Calculations on TaRu3Al2 (#123) with HSE06 yield a frequency of the lowest Γ-point optical mode (negative values denote imaginary frequencies) of 94.65 cm^-1.
Calculations on Rb4ZnSb2 (#166) with r2SCAN+rVV10 yield a specific heat at constant volume at 298 K of 0.264 J/(g K).
Calculations on Sr4MnRuO8 (#123) with r2SCAN+U yield a shear modulus G of 77.1 GPa, a Young's modulus (Y) of 195 GPa, a Poisson coefficient of 0.26, a theoretical density of 5.63 g cm⁻³, a B of 137 GPa and a universal anisotropy index A^U of 0.08.
Calculations on α-SrAl2O4 with r2SCAN+rVV10 yield an incompressibility of 88 GPa.
With PET-MAD-S 1.6 (machine-learned potential), we obtain for ZrVMo2N4 (#156) a frequency of the lowest Γ-point optical mode (negative values denote imaginary frequencies) of 123.7 cm^-1.
Calculations on Ca3Ag8 (#229) with r2SCAN (remark: metallic, and in good metals electrons carry most of the heat) yield a Pugh's ductility index (B/G) of 2.76, a compressional wave velocity of 3.53 km s⁻¹, a transverse acoustic velocity of 1.74 km s⁻¹, an average elastic wave velocity vm of 1.96 km s⁻¹, a TD of 207 K and an amorphous limit of the lattice thermal conductivity of 0.49 W m⁻¹ K⁻¹.
With r2SCAN+U, we obtain for CsAgCeBr5 (C2/c) a calculated electronic band gap of 2.1 eV.
With PBEsol, we obtain for Ga2AlP2As (#119) (under biaxial strain of -0.75% in the (001) plane) an atomic volume of 21 Å³/atom.
Calculations on Mg2Cu2Au3 (#65) with r2SCAN yield a theoretical density of 11.4 g cm⁻³.
With r2SCAN+U, we obtain for Na2AlCrO4 (#10) a mean Bader atomic volume of sodium of 7.4 Å3, a mean Bader atomic volume of aluminum of 3.3 Å3, a mean Bader atomic volume of chromium of 7.8 Å3 and a mean Bader atomic volume of oxygen of 13.1 Å3.
With r2SCAN+rVV10, we obtain for Li3TlTiSe4 (#215) a barycentre of the filled part of the Se 4p band referenced to the valence band edge Ev of -1.30 eV.
With r2SCAN, we obtain for YMg2Au4Al (#166) a worst-axis ρ0λ of 13.5 ×10⁻¹⁶ Ω m².
Calculations on BaMg2In2 (I4/mmm) with r2SCAN yield a dip position in the reflection spectrum of 440 nm and a reflectance at the dip of 41 %.
With HSE06, we obtain for CaO2 (#15) a calculated electronic band gap of 5.5 eV.
Calculations on Sr3Nb4O12 (Cmmm) with r2SCAN yield an incompressibility of 197 GPa.
With HSE06, we obtain for TiCdMg2 (#123) (remark: doubtful: differences from other cells or methods may come from unequal k-meshes, smearings or other settings) an incompressibility of 65 GPa.